Simulation summary

RhAgF6 [R-3] by r2SCAN → density of states N(E) averaged over approximately E$_F$ ± 0.2 eV 0.507 states/eV per atom, spin polarization ratio near the Fermi energy -99.74 %, maximum spin magnetic moment on a single atom 0.833 μ_B
ordered Al$_{0.8}$Ga$_{0.2}$ [#87], with the lattice vectors of Al$_4$Si by HSE06 → density of states N(E) averaged over approximately E$_F$ ± 0.2 eV 0.316 states/eV per atom
ordered Ta$_{0.5}$Nb$_{0.5}$Si$_2$ [#8] by PBEsol → density of states N(E) averaged over approximately E$_F$ ± 0.2 eV 0.521 states/eV per atom, Drude plasma energy ħω_p averaged over directions 4.427 eV, bulk resistivity × MFP, directional mean 12.61 10⁻¹⁶ Ω m²
HfMgNiZn [#216], (1 1 0) surface plane, slab thickness = 11.1 Å by SCAN+rVV10 → density of states N(E) averaged over approximately E$_F$ ± 0.2 eV 0.540 states/eV per atom
Cu$_4$Sc$_3$Si$_2$ [#189], (10$\bar{1}$0) surface plane, slab thickness = 11.0 Å by HSE06 → density of states N(E) averaged over approximately E$_F$ ± 0.2 eV 0.415 states/eV per atom
HfInPd [#189] by r2SCAN-L → density of states N(E) averaged over approximately E$_F$ ± 0.2 eV 0.466 states/eV per atom
CoNiO$_2$ [#166] by SCAN → density of states N(E) averaged over approximately E$_F$ ± 0.2 eV 0.189 states/eV per atom, average Fermi velocity 4.352 10⁵ m/s
Au$_2$GaTi [#194], with the lattice vectors of TiPt$_2$Ga by HSE06 → density of states N(E) averaged over approximately E$_F$ ± 0.2 eV 0.505 states/eV per atom
AlN$_3$Zr$_4$ [#221] by TM → density of states N(E) averaged over approximately E$_F$ ± 0.2 eV 0.360 states/eV per atom
NbRu$_3$Si$_2$ [#123] by LDA → density of states N(E) averaged over approximately E$_F$ ± 0.2 eV 0.565 states/eV per atom
Co$_2$P$_2$Y [#129] by PBEsol+SOC → density of states N(E) averaged over approximately E$_F$ ± 0.2 eV 0.548 states/eV per atom, maximum spin magnetic moment on a single atom 0.511 μ_B, max. abs. orbital moment on a single atom 0.025 μ_B
Nb6NiCu [I4/mmm], (100) surface, 6.9 Å film by HSE06 → density of states N(E) averaged over approximately E$_F$ ± 0.2 eV 0.818 states/eV per atom
BrCoFeP [#25] by r2SCAN → density of states N(E) averaged over approximately E$_F$ ± 0.2 eV 0.641 states/eV per atom, average Fermi velocity 2.398 10⁵ m/s
V2CO [I41/amd], on the lattice of Ti2CO by AM05+U → density of states N(E) averaged over approximately E$_F$ ± 0.2 eV 0.958 states/eV per atom
V2Ru3Ir3 [R-3m], +5.4% shear strain between [0001] and [11-20] by r2SCAN+SOC → density of states N(E) averaged over approximately E$_F$ ± 0.2 eV 0.753 states/eV per atom, elastic strain energy 19.74 meV atom⁻¹, σ$_{shear}$ 8.689 GPa
Ba2PtF6 [I4/mmm] by r2SCAN (remark: doubtful: a missing or small moment may come from starting with too little spin, or none) → density of states N(E) averaged over approximately E$_F$ ± 0.2 eV 0.118 states/eV per atom